Calculated properties

Formula	Symmetry	Theory	Result
rhombohedral Al2AsBi	R3m	GGA-PBEsol	volume of the conventional unit cell (hexagonal axes) 325.7 Å³; number of atoms in the cell 12
monoclinic BiTaO4	P2/c	r²SCAN	volume of the unit cell (12 atoms) 160.0 Å³
trigonal Sc2O2Se	P-3m1	GGA-PBEsol	unit-cell volume 69.99 Å³; number of atoms in the cell 5
Au2AgGe	Amm2	GGA-PBEsol	unit cell volume (16 atoms) 273.2 Å³
Sn3BN3	P63/m	r²SCAN	unit cell volume 240.2 Å³; number of atoms in the cell 14; volume per atom 17.16 Å³
Heusler ScPd2In	Fm-3m	PET-OMat-S (machine-learned potential)	unit-cell volume (Z = 4) 285.8 Å³
orthorhombic Ti2N2O	Cmc21	MACE-MPA-0 (machine-learned potential)	unit-cell volume (Z = 4) 337.1 Å³
tetragonal Ta4FePt	P4/mcc	GGA-PBEsol	unit cell volume 195.0 Å³; number of formula units Z 2
monoclinic LaSc3Te6	P21/m	HSE	unit-cell volume 602.4 Å³; number of formula units Z 2; volume per atom 30.12 Å³
tetragonal Mg10Pd11Au2	I4/mmm	r²SCAN	volume of the unit cell 727.3 Å³; number of formula units Z 2
cubic NaZr3N4	Pm-3m	r²SCAN	unit cell volume 94.88 Å³; number of atoms in the cell 8; volume per atom 11.86 Å³
DyFe2Al	P-3m1	GGA-PBE	unit cell volume 393.6 Å³; number of atoms in the cell 24
hexagonal LiRuN	P63mc	SevenNet-0 (machine-learned potential)	unit cell volume (6 atoms) 76.48 Å³; volume per atom 12.75 Å³
tetragonal BeMg4Se5	I-4	r²SCAN	cell volume (Z = 2) 483.0 Å³
full-Heusler HfNi2Sn	Fm-3m	MS2	volume of the conventional unit cell (16 atoms) 237.3 Å³; volume per atom 14.83 Å³
cubic Li2AuBi	Fm-3m	PET-OMat-S (machine-learned potential)	volume of the conventional unit cell (16 atoms) 299.6 Å³; volume per atom 18.73 Å³